First-principles data

- Mo₂N₄NbZr [P3̄m1, No. 164]: v2-sregTM calculated E_g 0.00 eV